Zr2OsPtSb2 in I-42d
functional: r2SCAN
mean Bader basin volume (Zr): 14.7 Å³
mean Bader basin volume (Os): 24.7 Å³
mean Bader basin volume (Pt): 25.3 Å³
mean Bader basin volume (Sb): 24.6 Å³

Li3NiCO7P in P2_1/m
functional: r2SCAN+U
energy above hull: 51 meV/atom
density: 3.03 g/cm³

Zn3RuMg2 in R-3m
functional: r2SCAN
colour CIELAB (L*): 75
colour CIELAB (a*): 1
colour CIELAB (b*): -6
colour CIELAB (C*): 6

cubic Laves phase Rh2Eu(111) slab, terminated by a half-occupied layer of Rh, with Eu beneath
functional: r2SCAN
moment within spheres of topmost atoms (Rh): 0.50 μB
moment within spheres of topmost atoms (Eu): 6.83 μB

CuTe2I in P21/c, (001) surface
functional: r2SCAN+D4
surface ionization energy: 5.4 eV

CoPt6Si7 in P4/mmm
functional: PBEsol
volume: 14 Å³ per atom

SrPd2SiAs in I4mm, on the lattice of SrPd2SiP
functional: PBEsol
lowest optical phonon at the zone centre (negative if imaginary): 89.92 cm⁻¹

Ag2PtNi in P4mm
functional: r2SCAN
states at the Fermi level: 0.65 per eV per atom

Pt2Pd6Ni in C2/m
functional: r2SCAN
plasma frequency: 4.72 eV
rms Fermi velocity: 3.22 ×10⁵ m/s
resistivity times mean free path: 9.23 ×10⁻¹⁶ Ω m²
lowest plasma frequency: 4.35 eV
highest plasma frequency: 5.00 eV
resistivity times mean free path along best axis: 8.61 ×10⁻¹⁶ Ω m²

SnCdPSb in I2_12_12_1, Al dopant on a Sn site (AlSn), 1 in 8
functional: PBEsol
calculated gap between filled and empty levels: 0.000 eV

CuAlS2O8 in C2/m
functional: r2SCAN shifted to the HSE06 gap
refractive index at long wavelengths: 1.60
electronic permittivity: 2.57
refractive index at 589 nm: 1.62
birefringence at long wavelengths: 0.017
birefringence at 589 nm: 0.017
Abbe number: 69

KPO2F2 in Pnma, conduction electrons
functional: r2SCAN with spin–orbit coupling
Seebeck coefficient at 600 K (doping 1e+18 per cm³): -511 μV/K
Seebeck coefficient at 600 K (doping 1e+19 per cm³): -314 μV/K
Seebeck coefficient at 600 K (doping 1e+20 per cm³): -136 μV/K

TiSSe in C2, C2 order
functional: LAK
remark: doubtful: it includes the strain energy of another functional's geometry
formation energy: -1.2 eV per atom

Cs2LiCmAt6 in Fm-3m
functional: HSE06
calculated band gap: 3.5 eV

Cd3PbS4 in Pm, +2.25% biaxial strain in the (001) plane
functional: LC-ωPBE
calculated band gap: 6.2 eV

USn2 in Cmmm
functional: PET-OMat-S (machine-learned potential)
volume: 25 Å³ per atom

BiErSr2O6 in P2_1/c
functional: r2SCAN shifted to the HSE06 gap
refractive index at long wavelengths: 1.98
electronic permittivity: 3.93
refractive index at 589 nm: 2.04
birefringence at long wavelengths: 0.012
birefringence at 589 nm: 0.013
Abbe number: 24

In4ZnAu in P4/mmm
functional: r2SCAN
calculated band gap with spin-orbit coupling: 0.00 eV

BiAuNi in F-43m
functional: r2SCAN
remark: metallic, and in good metals electrons carry most of the heat
bulk over shear modulus: 4.64
longitudinal sound speed: 3.25 km/s
transverse sound speed: 1.33 km/s
mean sound speed: 1.51 km/s
Debye temperature: 166 K
minimum lattice thermal conductivity: 0.45 W/(m K)

AuAg4Ba7 in Cm
functional: r2SCAN
electrons per atom (filled shells, Ba 5p): 6.0
band centre from the Fermi level (filled shells, Ba 5p): -14.58 eV
electrons per atom (filled shells, Ag 4d): 9.9
band centre from the Fermi level (filled shells, Ag 4d): -5.02 eV
electrons per atom (filled shells, Au 5d): 9.8
band centre from the Fermi level (filled shells, Au 5d): -4.84 eV

melt-quenched amorphous Sr0.5Si0.3Al0.2O1.4
functional: a learned potential
density: 3.638 g/cm³
number density: 65.709 atoms/nm³
mean coordination of the cations: 5.444

TaPtSi in Pnma
functional: r2SCAN
interband ε2 (3 eV): 15
interband ε2 (5 eV): 11

Nb2P5(001) slab in Pnma, P-terminated, with P, 2 Nb and P beneath
functional: r2SCAN
work function: 5.1 eV

Zn2AgMg4Ba in R-3m
functional: r2SCAN
states at the Fermi level: 0.43 per eV per atom

Rb3FrS2 in P-4m2
functional: r2SCAN with spin–orbit coupling
r2SCAN gap with the coupling: 2.00 eV

SrMo2O4 in I41/amd, double counting: following, bands: r2scan, kelvin: 600
functional: r2SCAN+DMFT at 600 K
magnetic ions' share of the states at the poorer edge of the gap by DMFT, taken as 0 if there is no gap or a wide band sets it: 82 %

Ag6TeO8 in R-3
functional: r2SCAN
energy above hull: 42 meV/atom
cohesive energy: 3.19 eV/atom
density: 7.20 g/cm³
formation energy with spin-orbit coupling: -0.372 eV/atom

SnMgAg2S4 in I-4, Mg-on-Ag antisite defect (MgAg), site 2a at 0 0 0, in the growth that favours it most
functional: r2SCAN with HSE06 band edges
remark: further charges may be stable
formation energy with Fermi level at valence band top (charge +1): -0.67 eV
formation energy with Fermi level at valence band top (charge -1): 3.51 eV

CuMg in R-3m
functional: r2SCAN
interband ε2 (0.5 eV): 64
interband ε2 (0.75 eV): 26
interband ε2 (1 eV): 20
interband ε2 (1.25 eV): 16
interband ε2 (1.5 eV): 13
interband ε2 (2 eV): 11

Ac3CoO6 in Cmc21
functional: r2SCAN
density: 7.98 g/cm³
energy above competing phases: 25 meV/atom
cohesive energy: 6.28 eV/atom

brownmillerite-type GaFeCa2O5(010) slab, terminated by a half-occupied layer of O, with Ca beneath, from the bulk band edges
functional: HSE06
surface electron affinity: 1.9 eV

Ti3C2N in Immm
functional: HSE06
density of states within about 0.4 eV of the Fermi level: 0.198 states/eV per atom